Computed values

Calculations on MgB2GeO6 [R-3] ([1-100], [0001] shear strain component = +1.5%) with TPSS yield a harmonic mean of the directional hole effective masses of 1.483 m₀, a strain energy of 0.429 meV atom⁻¹ and a shearing stress of 1.062 GPa.